r2SCAN+rVV10 with HSE06 band edges predicts that tetragonal SrHBr(001) grown on tetragonal ZnSnAs$_{2}$(100) has a valence-band edge of SrHBr above that of ZnSnAs$_{2}$ of -2.45 eV and a conduction-band edge of SrHBr above that of ZnSnAs$_{2}$ of 1.68 eV.
r2SCAN gives V2Rh5Pt5 (space group C2/m) a plasma frequency ω$_{p}$ of 3.58 eV, a root mean square (RMS) electron velocity on the Fermi surface of 2.80 ×10⁵ m/s, a ρ·λ of 12.0 ×10⁻¹⁶ Ω m², a smallest intraband plasma frequency of 3.03 eV, an ω$_{p}$,max of 3.90 eV and a resistivity–mean free path product along the best axis of 9.83 ×10⁻¹⁶ Ω m².
PBEsol+DMFT gives gamma-Nb4N3 (space group I4/mmm) (-1.5% uniaxial strain along [110]) a largest long-lived d-shell local moment in the paramagnetic state of 0.072 μ_B, a maximum instantaneous local moment of a d shell of 1.630 μ_B and a quasiparticle mass enhancement factor m*/m$_{b}$ of 1.099.
HSE06 predicts that YScIn$_{2}$N$_{4}$ (space group P2/m) (+1.2% biaxial strain in the (001) plane) has a calculated E$_{g}$^dir of 2.999 eV.
r2SCAN+rVV10 predicts that C$_{7}$H$_{10}$B$_{2}$O$_{5}$ (space group P$\bar{1}$) has a calculated smallest direct gap of 3.87 eV.
r2SCAN gives NbV3Au3 (space group P6mm) (remark: not the ground state; doubtful) a mass density of 12.20 g/cm^3, an average distance from each atom to its closest neighbor of 2.537 Å, a lattice parameter a of 5.228 Å, a cell parameter along the c axis of 4.811 Å, a mean Nb NN distance of 2.145 Å and a mean V NN distance of 2.591 Å.
HSE06 predicts that P on Cd's site in chalcopyrite CdSnP2 (space group I-42d) has an E(3+/2+) - E$_{VBM}$ of 0.14 eV, an E$_{CBM}$ - E(3+/2+) of 1.06 eV, an E(2+/+) - E$_{VBM}$ of 0.32 eV, an E$_{CBM}$ - E(2+/+) of 0.88 eV, an E(+/0) - E$_{VBM}$ of 1.16 eV and an E$_{CBM}$ - E(+/0) of 0.04 eV.
r2SCAN gives ZnAl$_{2}$SnO$_{6}$ (space group R3) (R3 order with 77% unlike pairs) a volume of 9.9 Å³/atom.
r2SCAN predicts that BaSr$_{2}$Sn$_{6}$ (space group P6/mmm) has a real part of the dielectric constant at a wavelength of 633 nm of -8.9 and an imaginary dielectric function ε$_{2}$(633 nm) of 21.
HSE06 predicts that SmPdAs (space group P6$_{3}$mc) has a n$_{i}$ at 300 K of 2.7e+20 per cm³, a n$_{i}$ at 600 K of 3.4e+20 per cm³ and a n$_{i}$ at 900 K of 4.3e+20 per cm³.
PBEsol predicts that Cd$_{2}$Sn$_{2}$As$_{2}$BiSb (space group C2) (+2.4% uniaxial strain along [100], other dimensions held) has a minimum optical phonon frequency ω$_{min}$ at the Γ point (imaginary modes negative) of 32.33 cm⁻¹.
r2SCAN+D4 gives rhombohedral germanium selenide a net magnetic moment μ of 0.00 μ_B/atom.